Simulation summary

| formula | space group | theory | result |
|---|---|---|---|
| SrPdP | Amm2 | MACE-MPA-0 (machine-learned potential) | conventional cell volume (6 atoms) 133.2 Å³ |
| InGa2Al5N8 | P-42m | PET-OMat-S (machine-learned potential) | volume of the conventional unit cell 184.2 Å³; number of atoms in the cell 16 |
| InMgNiO6Ta | R3 | DFT-r2SCAN | volume of the unit cell (hexagonal axes) 333.6 Å³; number of atoms in the cell 30; volume per atom 11.12 Å³ |
| AgCo8 | I4/mmm | EAM (force field) | volume of the unit cell 215.1 Å³; number of formula units Z 2; volume per atom 11.95 Å³ |
| K2SeS4 | C2 | r²SCAN+rVV10 | cell volume (Z = 8) 1760 Å³; volume per atom 31.43 Å³ |
| In2GaAlN4 | Pm | MACE-MPA-0 (machine-learned potential) | volume of the unit cell (8 atoms) 107.1 Å³ |
| Ba2ZrTiO6 | Fm-3m | LAK | volume of the unit cell (40 atoms) 565.0 Å³; volume per atom 14.12 Å³ |
| AgInAsI | R3m | PET-OMat-S+D3(BJ) (machine-learned potential) | volume of the unit cell (hexagonal axes) 375.8 Å³; number of atoms in the cell 12 |
| Ni3Se2 (trinickel diselenide) | Cmcm | MACE-MPA-0 (machine-learned potential) | volume of the unit cell (Z = 4) 276.3 Å³ |
| Zn3Hg3S4Se2 | P1 | Stillinger-Weber (force field) | unit-cell volume 281.1 Å³; number of formula units Z 1; volume per atom 23.43 Å³ |
| α-calcium pentafluoroaluminate | - | DFT-r2SCAN | cell volume (28 atoms) 364.8 Å³; volume per atom 13.03 Å³ |
| Hg3Se3TeZn | R3m | PET-OMAD-S (machine-learned potential) | unit cell volume (hexagonal axes) 682.2 Å³; number of formula units Z 3 |
| Ge2PdSrZn | I-4m2 | WC | unit cell volume (10 atoms) 195.9 Å³ |
| HfPtSe8Zr2 | P2/m | DFT (LDA) | unit cell volume 272.3 Å³; number of formula units Z 1 |
| Sr3Co2O5Br2 | Cmce | HSE06+D3 | cell volume V 764.6 Å³; number of formula units Z 4 |
| K2PbCl6 (potassium hexachloroplumbate) | P-31m | r²SCAN+rVV10 | volume of the unit cell 300.9 Å³; number of formula units Z 1 |
| RhRu2Ta | P4/mmm | DFT-r2SCAN | cell volume V (4 atoms) 57.88 Å³ |
| Cr2LiMoO6 | P1 | DFT-PBE | unit cell volume (10 atoms) 99.90 Å³; volume per atom 9.990 Å³ |
| HfO2 (hafnium oxide) | P42/nmc | PET-OMAD-S (machine-learned potential) | unit cell volume (6 atoms) 65.18 Å³ |
| CaPbTeO6 | P42nm | DFT-r2SCAN | unit cell volume (18 atoms) 239.8 Å³ |
| Sc2LiGa2 | P4/mbm | DFT-PBEsol | unit-cell volume 187.1 Å³; number of formula units Z 2; volume per atom 18.71 Å³ |
| Ga2Se4Te | C2/m | r²SCAN+D4 | unit cell volume 371.6 Å³; number of formula units Z 2 |
| Na2B8O13 | P21/c | PET-MAD (a learned potential that was trained on r²SCAN), at its own relaxed structure and not DFT's | unit cell volume (Z = 4) 961.4 Å³ |
| ordered PbS0.25Te0.75 | C2/m | DFT-PBEsol | volume of the unit cell 498.1 Å³; number of atoms in the cell 16 |